| Formula | Space group | Theory | Remark | Result |
|---|---|---|---|---|
| MnNiSb | F-43m | r2SCAN | - | unit cell volume (Z = 4) 223.1 Å³ |
| Y₃LiTe₄ | I4/mmm | r²SCAN+rVV10 | - | unit cell volume 456.3 Å³; number of formula units Z 2 |
| MoTiSSe₃ | P3m1 | r²SCAN+D3(BJ) | - | unit cell volume (Z = 1) 123.0 Å³ |
| B2 OsTi | Pm3̄m | r²SCAN0 | - | unit cell volume 28.88 Å³; number of atoms in the cell 2 |
| Li2MgZnN2 | R3m | PET-MAD-S 1.6+D3(BJ) (machine-learned potential) | - | unit cell volume (hexagonal axes) 173.4 Å³; number of formula units Z 3 |
| GaAu₄Mg₃ | P4/mmm | PBEsol | - | unit cell volume 137.2 Å³; number of formula units Z 1; volume per atom 17.15 Å³ |
| Ga₂NiTa₅ | I4/mcm | r2SCAN | - | unit cell volume 515.5 Å³; number of formula units Z 4; volume per atom 16.11 Å³ |
| Sr₂Cl₂BrI | R3m | revPBE+D3 | - | unit cell volume (hexagonal axes) 628.8 Å³; number of formula units Z 3; volume per atom 34.93 Å³ |
| V₃Te₄ | C2/m | PBE | - | unit cell volume 326.8 Å³; number of atoms in the cell 14; volume per atom 23.34 Å³ |
| Mn2Fe7 | P-31m | r2SCAN | not the ground state; doubtful: the cells may be in different spin or electronic states, so their differences needn't come from the stated change | unit cell volume (9 atoms) 90.29 Å³ |
| Zn₅Cu₄Ni | P4/mmm | r2SCAN | - | unit cell volume (10 atoms) 122.7 Å³ |
| AlGa₂InSb₄ | R3m | LDA | - | unit cell volume (hexagonal axes) 705.5 Å³; number of formula units Z 3 |
| NH₄Cl (ammonium chloride) | P4̄3m | vdW-DF2 | - | unit cell volume (Z = 1) 59.94 Å³; volume per atom 9.990 Å³ |
| Ag₃Pd₂Y₄La₃ | P4/mmm | r2SCAN | - | unit cell volume (12 atoms) 307.9 Å³; volume per atom 25.66 Å³ |
| Tm₃AsS₂ | Immm | r2SCAN | - | unit cell volume 252.0 Å³; number of formula units Z 2; volume per atom 21.00 Å³ |
| MgCd₂S₂Te | Imm2 | r2SCAN | - | unit cell volume 331.8 Å³; number of formula units Z 2 |
| AlGa₃O₆ | Cm | r2SCAN | - | unit cell volume 203.4 Å³; number of formula units Z 2; volume per atom 10.17 Å³ |
| zinc-blende CdSe | F-43m | PBEsol | - | unit cell volume 225.9 Å³; number of atoms in the cell 8; volume per atom 28.24 Å³ |
| Os₆MoSi₃ | P4mm | r2SCAN | - | unit cell volume 133.5 Å³; number of formula units Z 1 |
| CoPtGeSi | P2₁/m | AM05 | - | unit cell volume (Z = 2) 110.1 Å³ |
| AlIn₃As₃Sb | Pmm2 | LDA | - | unit cell volume (8 atoms) 221.6 Å³; volume per atom 27.70 Å³ |
| CuRhCa₂N | P4/mmm | PET-OMat-S (machine-learned potential) | - | unit cell volume 94.03 Å³; number of atoms in the cell 5; volume per atom 18.81 Å³ |
| W₂CrCN₂ | Amm2 | r2SCAN | - | unit cell volume 115.5 Å³; number of formula units Z 2 |
| RuAlBiTe₅ | C2/m | r²SCAN+rVV10 | - | unit cell volume (Z = 8) 1896 Å³ |